Compound  Space group  Functional  Result
cubic BaNbO3  P23  r2SCAN  volume of the unit cell (Z = 12) 916.2 Å³
orthorhombic CdMnTe3Zn  Imm2  HSE06  volume of the unit cell 386.3 Å³; number of formula units Z 2
triclinic Ca4Ge7O28RhZr4  P1  r2SCAN  cell volume V 594.9 Å³; number of atoms in the cell 44; volume per atom 13.52 Å³
cubic perovskite lanthanum aluminium oxide  -  PBEsol  volume of the unit cell 53.46 Å³; number of atoms in the cell 5
SrC2  C2/m  PBEsol  unit cell volume 399.1 Å³; number of formula units Z 8; volume per atom 16.63 Å³
tetragonal FH2Na3  I4/mmm  SevenNet-l3i5 (machine-learned potential)  unit cell volume (12 atoms) 165.9 Å³
trigonal Si3Sn  P3m1  r2SCAN  unit cell volume 281.9 Å³; number of formula units Z 3; volume per atom 23.49 Å³
monoclinic CdClSbSe2  C2/m  HSE06  volume of the conventional unit cell 551.0 Å³; number of atoms in the cell 20; volume per atom 27.55 Å³
LiRuO3  P21/m  r2SCAN+rVV10  volume of the conventional unit cell 111.8 Å³; number of atoms in the cell 10
orthorhombic PbSe4Sr3  Pmmm  rev-vdW-DF2  unit cell volume (8 atoms) 241.7 Å³
tetragonal Ge3O8Si  P-4  r2SCAN  volume of the conventional unit cell 188.1 Å³; number of formula units Z 1
cubic Ba2O6OsSm  Fm-3m  r2SCAN  volume of the unit cell 608.4 Å³; number of formula units Z 4
hexagonal AgS2V  P-6m2  r2SCAN  unit-cell volume (4 atoms) 69.88 Å³
tetragonal CuPSe2Tl2  I-4m2  vdW-DF2  unit cell volume (Z = 2) 375.8 Å³
CsLi5Bi2  P3m1  HSE06  unit cell volume (8 atoms) 228.3 Å³
gamma-N3Nb4  -  HISS  unit cell volume 162.2 Å³; number of formula units Z 2